| Compound | Symmetry | System | Method | Remark | Result | observed |
|---|---|---|---|---|---|---|
| beryllium mercury sulfide BeHgS2 | R3m, rhombohedral | - | PBEsol | - | Debye characteristic temperature from elastic data 273.2 K | - |
| intermetallic ZrRhGa | P63/mmc, hexagonal | - | r²SCAN | - | reflectivity (450 nm) 48 %; reflectivity (550 nm) 52 %; reflectivity (633 nm) 52 %; reflectivity (650 nm) 54 % | - |
| intermetallic La5Ir3In2 | I213, cubic | - | r²SCAN | - | indium electric field gradient (Vzz) 6.22 ×10²¹ V/m²; asymmetry parameter η of the In EFG tensor 0.00; modulus of the indium nuclear quadrupole coupling e²Qq/h 116 MHz; frequency of the uppermost In NQR line 19.4 MHz | - |
| κ-Hf9W4Fe | - | - | r²SCAN | - | abs(m_spin) on Fe (SOC) 1.21 μB | - |
| HfVBr6 | P-31m | at 300 K | r²SCAN+U+rVV10 | - | 3rd-order/2nd-order force ratio in percent for thermal displacements with classical statistics 20; four-phonon percentage of the total scattering rate of heat-carrying phonons 23; off-diagonal contribution to lattice thermal conductivity in percent 2 | - |
| palladium zinc silicide Pd2Zn3Si | Fd-3m, cubic | - | r²SCAN | metallic, and in good metals electrons carry most of the heat | Pugh's ratio B/G 2.95; speed of sound (longitudinal) 4.92 km s⁻¹; vt 2.38 km s⁻¹; mean sound speed 2.68 km s⁻¹; T_Debye 326 K; minimum lattice contribution to the thermal conductivity 0.90 W/(m K) | - |
| calcium molybdenum oxide CaMo2O4 | Fd-3m, cubic | - | PBEsol+DMFT at 600 K | - | magnetic-ion contribution to the states at the poorer edge of the DMFT gap (0 if there is no gap or a wide band sets it) 83 % | - |
| ordered BaMg0.5Zn1.5Pt2 | P-4m2, tetragonal | - | r²SCAN | - | V/N 21 A^3/atom | - |
| Ca2GeO4 | Pnma, orthorhombic | - | Boltzmann equation in r²SCAN | - | wave-like tunneling fraction of the lattice thermal conductivity at 300 K from the Boltzmann transport equation with r2SCAN 5.39 %; κL,max/κL,min at 300 K (r2SCAN, BTE) 1.57; 300 K lattice thermal conductivity (LTC) in the lowest-κ direction from r2SCAN Boltzmann transport calculations 5.14 W/(m K); mean phonon Γ/ω (r2SCAN, 300 K) 1.6 %; κl,avg at T = 300 K (r²SCAN) 7.06 W/(m K) | Ca2GeO4 (cunyite, Pnma): thermal conductivity = 0.03 W/(cm K) (298 K, Cr4+-doped laser crystal) |
| AgZnPS4 | Pna21, orthorhombic | missing zinc atom (v(Zn)) | HSE06 | further charges may be stable | (0/-2) charge transition level above the VBM 1.19 eV; (0/-2) charge transition level below the CBM 2.21 eV | - |
| LiCu2AsS4 | I-42m | - | r²SCAN shifted to the HSE06 gap | - | index of refraction at 589 nm for light polarized perpendicular to the c-axis 3.30; refractive index n in the crystallographic c direction at λ = 589 nm 3.74 | - |
| MgVI3Br | C2/m, monoclinic | - | r²SCAN+D3(BJ) | - | hole effective mass mh* harmonically averaged over directions 2.435 m_0; Γ-point frequency of the computational cell's topmost phonon branch 258.1 cm⁻¹; largest single-site spin moment (m_max) 2.778 μB; formation energy referenced to the P2/m phases of MgVI4 and MgVBr4 8.424 meV atom⁻¹ | - |
| intermetallic CrZn12 | Im-3, cubic | on the lattice of CrAl12 | SevenNet-l3i5 (machine-learned potential) | - | K0 55 GPa | - |
| NaCl-type TbN | - | - | HSE06 | - | shear modulus of a randomly oriented polycrystal 130 GPa; effective isotropic Young modulus Y 311 GPa; ν_iso 0.197; elastic constant C11 344 GPa; elastic constant C12 84.2 GPa; elastic constant C13 84.2 GPa | - |
| ZnGa2GeN4 | I-42m, tetragonal | hole-type charge carriers | r²SCAN + SOC | - | Seebeck coefficient (1e+18 cm⁻³ doping, 900 K) 783 uV/K; Seebeck coefficient (1e+19 cm⁻³ doping, 900 K) 585 uV/K; Seebeck coefficient (1e+20 cm⁻³ doping, 900 K) 388 uV/K; Seebeck coefficient (1e+21 cm⁻³ doping, 900 K) 202 uV/K | - |
| LaNi2Cu4 | I4/mmm | - | r²SCAN | - | K0 128 GPa | - |